- Th6C3N2H in C2/m: DFT-r2SCAN mean Bader charge on thorium atoms 1.83 e, mean Bader charge on carbon atoms -2.14 e, mean Bader charge on nitrogen atoms -1.91 e, mean Bader charge on hydrogen atoms -0.75 e
- LaMg5Ni in Cmcm: DFT-r2SCAN bare conduction-electron plasma energy Ep 2.92 eV, lowest principal unscreened plasma frequency 1.91 eV, lowest plasmon energy 11.39 eV, −ε1/ε2 at 633 nm 0.50, solar absorptance of an opaque sample 32 %, visible transmittance T_vis at a film thickness of 10 nm 21 %
- Ra2Cu2NpSe5 in C2/m: r2SCAN+rVV10 conduction-band density-of-states effective mass 7.3 m0, Nc at 300 K 5e+20 cm⁻³, gap to the next-higher conduction band in the same spin channel 0.04 eV, mh* 1.2 m0, density of states effective mass of holes 1.5 m0, effective density of states in the valence band at 300 K 4.8e+19 cm⁻³
- 3R-WS2 in R3m, Nb on W's site: r2SCAN+rVV10 with HSE06 band edges transition level ε(0/1-) measured from the VBM 0.09 eV, transition level ε(0/1-) measured down from the CBM 1.51 eV
- KSr2LaTe4 in P2/m: r2SCAN+rVV10 shortest La–Te distance 3.23 angstrom, shortest Sr–Te distance 3.27 angstrom, shortest K–Te distance 3.35 angstrom
- AcSCl in F-43m: HSE12 calculated direct band gap 5.167 eV
- Sn4Ge(105) in Imma: DFT-r2SCAN WF 4.64 eV
- MoNi in P4/mmm: RPA@r2SCAN heat of formation 0.05 eV/atom
- BiRuO5 in P1: r2SCAN+rVV10 with the gap of HSE06, with independent particles Im(ñ) of the film at 365 nm 1.08, refractive index n of the film at 365 nm 2.21
- Li2Ba4Cd3P6 in Cmcm: r2SCAN+rVV10 hole mass along the a-axis 0.28 m0, b-axis hole mass mh,b 0.73 m0, hole effective mass along the c axis 16 m0
- ZrTeS2 in P2_1/m: r2SCAN and r2SCAN+rVV10 highest polar LO phonon frequency 365 cm^-1
- BaAg4Al4 in P4_2/nmc: DFT-r2SCAN rigidity modulus 18.4 GPa, tensile modulus 50.7 GPa, Poisson ratio (ν) 0.38, ρ_calc 6.12 g/cm³, hydrostatic bulk modulus 69.6 GPa, AU 2.2
- V2MoO8 in C2: DFT-r2SCAN (remark: doubtful: a label or description may not fit the structure that was computed) calculated Eg 0.73 eV
- La2MnFe2 in C2/m: DFT-r2SCAN relative change in magnetic moment per unit volumetric strain, (dM/M)/(dV/V) 0.53, hydrostatic bulk modulus 48.6 GPa
- Y2HfPt4Ga3 in P-4m2: DFT-r2SCAN ε1 at 633 nm -0.57, imaginary dielectric function ε2(633 nm) 15
- BaAlGe in P-6m2: DFT-r2SCAN ε1 at 633 nm 11, imaginary dielectric function ε2(633 nm) 13
- WO3(001) (P4/nmm) deposited on AlGa3N4(010) (Cm) [wurtzite (11-20)]: r2SCAN+rVV10 with HSE06 band edges Ev(WO3) - Ev(AlGa3N4) -1.66 eV, Ec(WO3) - Ec(AlGa3N4) -3.73 eV
- NaMgN in P4/nmm: DFT-r2SCAN calculated minimum direct band gap 1.45 eV
- InAs(110) (F-43m)/Ba3W2O9(01-12) (R-3c) interface: r2SCAN+rVV10 ideal work of separation 0.575 J/m^2, shortest film–substrate distance 2.29 angstrom, potential step due to the interface dipole 1.25 eV
- SrRuGa3 in I4mm: AM05 mean atomic volume 20.0 Å³ per atom
- Y2IrAg in P4/mmm: DFT-r2SCAN ε1 at 633 nm -3.0, imaginary dielectric function ε2(633 nm) 8.1
- pyrite-type CdSe2 in Pa-3, temperature: 600, bands: hse06, carriers: holes, doping: 19: strained cells' levels (r2SCAN, without spin-orbit coupling) valence-band deformation potential 2.5 eV
- A15 Nb3Pt in Pm-3n: DFT-r2SCAN heat of formation -0.46 eV/atom
- La5SbS4 in I4/mmm: r2SCAN+rVV10 (remark: metallic, and in good metals electrons carry most of the heat) Pugh ratio (K/G) 1.87, longitudinal sound velocity 4.79 km s⁻¹, shear wave velocity 2.68 km s⁻¹, average acoustic velocity 2.98 km s⁻¹, characteristic Debye temperature Θ 295 K, κph,min 0.62 W/mK
- CsCl-type YAu: DFT-r2SCAN temperature coefficient of resistivity at 300 K 0.34 % per K, 77 K resistivity 6.5 μΩ-cm, resistivity of a 8 nm nanowire along the most favorable of the three axes at 300 K 37 μΩ-cm, current-weighted carrier mean free path ℓ (300 K) 4.7 nm, Drude momentum relaxation time at 300 K 5.8 fs, electronic contribution to the thermal conductivity at 300 K (Wiedemann–Franz law) 27 W/mK
- In7AlSb8 in F-43m: r2SCAN+rVV10 occupation n_5s per In atom 1.1, occupied In 5s band center relative to the valence band maximum -5.95 eV, occupation n_5p per In atom 1.9, occupation n_3p per Al atom 1.9, occupation n_5s per Sb atom 1.5, occupied Sb 5s band center relative to the valence band maximum -9.37 eV
- Ga3AlSe4 in P6_3mc, 300 K: r2SCAN+rVV10 median heat-carrier speed in the least thermally conductive direction 1.2 km s⁻¹, κ-weighted median phonon lifetime for transport along the least conductive direction 79 ps
- La2SiO5(10-1) (P2_1/c)/BaO(100) (Fm-3m) interface: r2SCAN+rVV10 ideal work of separation 0.66 J/m^2, shortest film–substrate distance 2.25 angstrom, potential step due to the interface dipole 1.51 eV
- MgInMoO4 in Imma: DFT-r2SCAN magnetic ordering temperature in the mean-field approximation 744 K, asymptotic Curie temperature -642 K, spin-wave bandwidth 151 meV, fastest spin-wave speed 72 km s⁻¹
- monoclinic HfO2 in P2_1/c, sulfur–lanthanum complex (S(O)–La(Hf)): DFT-HSE06 (remark: a level of La_Hf–S_O may be missing; shallow levels aren't counted) lowest stable charge state -1 e
- Sc6CO2N3 in C2/m: DFT-r2SCAN mean Sc Bader volume 8.9 Å3, mean C Bader volume 16.0 Å3, mean O Bader volume 12.8 Å3, mean N Bader volume 14.1 Å3
- Pd5Sn in C2/m: DFT-HSE06 lowest ω_opt(Γ) (< 0 if imaginary) 76.75 cm^-1